Calculated properties

Compound, Space group, System, Functional, Remark, Result
4H-SnS2, P63mc, at 3 GPa, LDA, -, V/N 20 Å³/atom
Ni5Al3Si2, Cmcm, -, r²SCAN, -, Drude plasma frequency 4.65 eV; rms Fermi velocity ⟨v_F²⟩^(1/2) 5.60 ×10⁵ m/s; ρ0 × λ 13.7 ×10⁻¹⁶ Ω m²; lowest Drude plasma frequency 3.05 eV; highest plasma frequency ωp in any direction 6.33 eV; resistivity scaling figure of merit ρλ for the best axis 8.36 ×10⁻¹⁶ Ω m²
hexagonal NiYSi, "P-6m2, hexagonal", -, SevenNet-l3i5 (machine-learned potential), doubtful: it relaxed to a cell whose proportions differ from the given one's by over 8%, V/N 18 Å³/atom
I4mm BaSrTi2O6(100) [perovskite (110)] on P21/c Pb2O3(100), -, -, r2SCAN+rVV10 with HSE06 band edges, -, valence band discontinuity ΔEv (positive if higher in BaSrTi2O6) -1.16 eV; conduction band discontinuity ΔEc (positive if higher in BaSrTi2O6) 0.153 eV
tetragonal Rh9Co2Cr, "P4/mmm, tetragonal", -, r²SCAN, -, mean Cr Bader volume 9.6 Å3; mean Co Bader volume 10.1 Å3; mean Rh Bader volume 14.5 Å3
monolayer WSi2N4 on a Zn (0001) electrode, -, -, r2SCAN+rVV10 with HSE06 band edges, "this method failed a lab check: a barrier's change between two contacts, against spectra", n-type Schottky barrier 0.962 eV; p-type Schottky barrier 1.732 eV
orthorhombic InBi2AgS5, "Cmc21, orthorhombic", "interstitial hydrogen, at the defect's most favorable μ limit", r2SCAN with HSE06 band edges, -, "E_f(q = +1, EF = E_VBM) -0.08 eV; E_f(q = -1, EF = E_VBM) 3.06 eV"
cubic Pt3Mg, "Pm-3m, cubic", -, r²SCAN, -, room-temperature resistivity 13 μΩ·cm
monoclinic CaSeO3, "P21/c, monoclinic", -, r2SCAN+SOC, -, valence-band spin splitting 0.00 meV; valence-band spin-splitting coefficient α 0.00 eV Å; energy separation of the spin-split conduction bands 0.00 meV; conduction-band spin-splitting constant α 0.00 eV Å
Sn2PtS4Se2, P3m1, on the lattice of Ti2PtS4Se2, rVV10, -, wavenumber of the lowest-lying optical phonon at the Brillouin zone centre (negative if imaginary) 29.00 cm^-1
double perovskite WCa3O6, -, "missing oxygen atom, on the 4e position, fractional coordinates 0.17, 0.18, 0.45", r2SCAN with HSE06 band edges, further charges may be stable, unpaired-spin count for q = +2 0.00; unpaired-spin count for q = +1 1; unpaired-spin count for q = 0 0.00
monoclinic Au5SrBa5, "C2/m, monoclinic", "(001) surface plane, top layer BaAu, then Au", r²SCAN, -, work function Φ 2.4 eV
monoclinic Sn2Au4La3, "C2/m, monoclinic", -, HSE03, -, theoretical VBM–CBM gap 0.0 eV
orthorhombic In2ZnHf4, "Cmmm, orthorhombic", -, r²SCAN, -, Drude plasma frequency 3.61 eV; rms Fermi velocity ⟨v_F²⟩^(1/2) 4.29 ×10⁵ m/s; ρ0 × λ 17.5 ×10⁻¹⁶ Ω m²; lowest Drude plasma frequency 1.88 eV; highest plasma frequency ωp in any direction 4.62 eV; resistivity scaling figure of merit ρλ for the best axis 10.7 ×10⁻¹⁶ Ω m²
orthorhombic Ga13Nb5, "Cmmm, orthorhombic", -, HSE06+SOC, -, "thermopower S (undoped, a direction, 300 K) 13 uV/K; thermopower S (undoped, a direction, 600 K) 28 uV/K; thermopower S (undoped, a direction, 900 K) 42 uV/K"
ScRhP, P21/m, -, r²SCAN, -, R(450 nm) 48 %; R(550 nm) 48 %; R(633 nm) 47 %; R(650 nm) 47 %